When Sr₂CoTeO₆ in P1̄, #2 is calculated with r2SCAN+U, the average Bader charge of Sr is 1.64 e, the average Bader charge of Co is 1.46 e, the average Bader charge of Te is 3.41 e and the average Bader charge of O is -1.36 e.

We ran r²SCAN on Nb₃Co₅B₂ in P4/mbm, #127 and found that its average Bader charge of Nb is 1.14 e, its average Bader charge of Co is -0.44 e and its average Bader charge of B is -0.61 e.

When Sc2ZnSb in Amm2 is calculated with r²SCAN, the average Bader charge of Sc is 1.46 e, the average Bader charge of Zn is -1.21 e and the average Bader charge of Sb is -1.71 e.

We ran r²SCAN on PdAg3Zn4 in Pmna and found that its average Bader charge of Pd is -0.45 e, its average Bader charge of Ag is -0.18 e and its average Bader charge of Zn is 0.25 e.

We ran r2SCAN+rVV10 on NiSc₃I₃ in P2₁/m, #11 and found that its average Bader charge of Ni is -2.28 e, its average Bader charge of Sc is 1.51 e and its average Bader charge of I is -0.75 e.

When MgV₃O₈ in C2/c, #15 is calculated with r2SCAN+U, the average Bader charge of Mg is 1.78 e, the average Bader charge of V is 2.28 e and the average Bader charge of O is -1.08 e.

We ran r2SCAN+U on Rb₃Pu(PO₄)₂ in C2/m, #12 and found that its average Bader charge of Rb is 0.88 e, its average Bader charge of Pu is 2.25 e, its average Bader charge of P is 3.85 e and its average Bader charge of O is -1.57 e.

When SrLaCuAlO₅ in Pbcm, #57 is calculated with r2SCAN+U, the average Bader charge of Sr is 1.63 e, the average Bader charge of La is 2.13 e, the average Bader charge of Cu is 1.11 e, the average Bader charge of Al is 2.55 e and the average Bader charge of O is -1.48 e.

When Cs₂NiCrS₄ in Fddd, #70 is calculated with r2SCAN+rVV10, the average Bader charge of Cs is 0.82 e, the average Bader charge of Ni is 0.48 e, the average Bader charge of Cr is 1.28 e and the average Bader charge of S is -0.85 e.

When Ir₅In₂B₄ in Cm, #8 is calculated with r²SCAN, the average Bader charge of Ir is -0.57 e, the average Bader charge of In is 1.02 e and the average Bader charge of B is 0.20 e.

We ran r2SCAN+rVV10 on BaAg₅Se₄ in Immm, #71 and found that its average Bader charge of Ag is 0.30 e, its average Bader charge of Ba is 1.36 e and its average Bader charge of Se is -0.72 e.

When Ru₇IrO₁₆ in Immm, #71 is calculated with r²SCAN, the average Bader charge of Ru is 1.88 e, the average Bader charge of Ir is 1.90 e and the average Bader charge of O is -0.94 e.

We ran r²SCAN on beta-YSF and found that its average Bader charge of Y is 2.20 e, its average Bader charge of S is -1.38 e and its average Bader charge of F is -0.82 e.

We ran r²SCAN on La₆CuIn₅ in Cmmm, #65 and found that its average Bader charge of La is 1.21 e, its average Bader charge of Cu is -1.07 e and its average Bader charge of In is -1.24 e.

When BaNi(CO₃)₂ in R3̄, #148 is calculated with r2SCAN+U, the average Bader charge of Ba is 1.70 e, the average Bader charge of Ni is 1.46 e, the average Bader charge of C is 2.36 e and the average Bader charge of O is -1.31 e.

When Ti₆FeRu₅ in Immm, #71 is calculated with r²SCAN, the average Bader charge of Ti is 1.43 e, the average Bader charge of Fe is -1.00 e and the average Bader charge of Ru is -1.51 e.